Calculated properties

| compound | symmetry | functional | compression modulus [GPa] |
|---|---|---|---|
| MgMn2Ga | No. 139 | r²SCAN | 70 |
| SrGeN2 | No. 122 | r²SCAN | 121 |
| Ta3MnRh4 | No. 139 | PBEsol | 240 |
| Mg5Zn2O7 | I4/mmm | rigid-ion Morse (force field) | 174 |